Task: estimate the rev-vdW-DF2 result for Tl2SrO2 [R-3m].
Answer: net moment per formula unit 0.00 μB

Q: What does GGA-PBEsol give for ScCo5Si2 [P4/mmm, no. 123]?
A: The magnetic moment is 0.00 μB per formula unit.

Task: estimate the r²SCAN result for Ba9Sn3O2 [P-3m1] (remark: the magnetic order is undecided).
Answer: total magnetic moment 1.11 μB per formula unit

Task: estimate the r2SCAN+D3(BJ) result for WVS2Se2 [P-6m2, no. 187].
Answer: total spin moment per formula unit 0.99 μB

Q: What does r²SCAN give for Sr3ZrO5 [P-4n2, no. 118]?
A: The total magnetic moment is 0.00 μB per formula unit.

Q: What does r²SCAN give for LaY3Mg4 [P4/mmm, no. 123]?
A: The magnetic moment is 0.13 μB per formula unit.

Task: estimate the HSE06 result for AlNiPt2 [P4/mmm].
Answer: magnetic moment 1.19 μB/formula unit

Task: estimate the r2SCAN0 result for BaSr2PbF8 [I4/mmm, no. 139].
Answer: net moment per formula unit 0.00 μB